Simulation summary

formula; space group; functional; remark; result
Cd5STe3Se; No. 6; PET-OMat-S (machine-learned potential); -; "cell volume V 657.4 Å³; number of formula units Z 2"
Nb2SSe3; No. 156; PBE+D3(BJ); -; volume of the conventional unit cell (6 atoms) 123.7 Å³
Ag3Mn2La; No. 191; MACE-MPA-0 (machine-learned potential); -; "cell volume V (6 atoms) 124.6 Å³; volume per atom 20.76 Å³"
PbSnZrBa3O9; No. 156; HSE06 hybrid DFT; -; "volume of the conventional unit cell 220.8 Å³; number of formula units Z 1"
PbZn2O4; P4122; r2SCAN+rVV10; -; unit cell volume (28 atoms) 339.6 Å³
CrBaO2; No. 63; r2SCAN+U; -; unit cell volume (Z = 4) 268.3 Å³
green phase CuSm2BaO5; -; r2SCAN+D3; -; "volume of the conventional unit cell 513.7 Å³; number of formula units Z 4"
beta-manganese monoboride; -; DFT (PBE); -; unit-cell volume (8 atoms) 66.64 Å³
SnZnCu2O4; No. 12; r2SCAN meta-GGA; -; "unit cell volume (16 atoms) 198.8 Å³; volume per atom 12.42 Å³"
Al4Ti; No. 12; DFT (PBE); -; "unit-cell volume 162.4 Å³; number of formula units Z 2"
TlCu3S2; C2/m; PET-OMat-S (machine-learned potential); -; "volume of the unit cell (24 atoms) 439.3 Å³; volume per atom 18.30 Å³"
ZnIrMo; No. 99; r2SCAN meta-GGA; -; "cell volume V 86.40 Å³; number of atoms in the cell 6"
CuGe4SSe4; R3m; PET-OMat-S (machine-learned potential); -; volume of the unit cell (hexagonal axes, Z = 3) 700.4 Å³
KRb3N4F2; No. 8; HSE06 hybrid DFT; -; "cell volume V 427.2 Å³; number of formula units Z 2; volume per atom 21.36 Å³"
SnGe; No. 38; r2SCAN meta-GGA; -; "unit-cell volume 371.0 Å³; number of formula units Z 8"
Cu; Fm-3m; vdW-DF2; -; "volume of the conventional unit cell 51.88 Å³; number of atoms in the cell 4"
NiPd2CuSn4; C2/m; r2SCAN meta-GGA; -; "volume of the conventional unit cell (Z = 2) 302.7 Å³; volume per atom 18.92 Å³"
CuI3; No. 13; r2SCAN+rVV10; -; "cell volume V 272.6 Å³; number of atoms in the cell 8; volume per atom 34.07 Å³"
B3C2N2F3; No. 38; r2SCAN+rVV10; -; unit-cell volume (20 atoms) 189.2 Å³
Y3GaN4; No. 215; DFT (PBE); -; volume of the unit cell (8 atoms) 133.0 Å³
MnCd3Te4; No. 25; r2SCAN meta-GGA; -; unit cell volume (Z = 1) 274.8 Å³
stannite Cu2CdSnSe4; I-42m; DFT (PBEsol); -; "cell volume V 384.8 Å³; number of atoms in the cell 16"
CrHf4C2Te; No. 187; rMS-RPBEl; doubtful; "unit-cell volume 135.1 Å³; number of formula units Z 1"
Co9LaGe4; No. 140; r2SCAN meta-GGA; -; "volume of the conventional unit cell 748.2 Å³; number of formula units Z 4"
UHgMgI6; No. 149; r2SCAN+rVV10; -; "volume of the conventional unit cell 409.6 Å³; number of atoms in the cell 9"
Ga2Pt2LaSr; No. 164; MACE-MPA-0 (machine-learned potential); -; "conventional cell volume 143.4 Å³; number of atoms in the cell 6"
SrMgI4; Pnma; r2SCAN+rVV10; -; cell volume (Z = 4) 1054 Å³
TcReZr2; No. 225; r2SCAN+rVV10; -; cell volume (Z = 4) 281.1 Å³
HfCo6SiGe5; No. 183; SCAN; -; "volume of the unit cell (13 atoms) 162.4 Å³; volume per atom 12.49 Å³"
NiRh2Lu2Ge5; No. 72; DFT (PBE); -; "conventional cell volume 693.2 Å³; number of atoms in the cell 40; volume per atom 17.33 Å³"
RhTaP; No. 189; revTPSS; -; "volume of the conventional unit cell (Z = 3) 126.2 Å³; volume per atom 14.03 Å³"
Ta3InB3; Imma; r2SCAN meta-GGA; -; unit cell volume (28 atoms) 369.9 Å³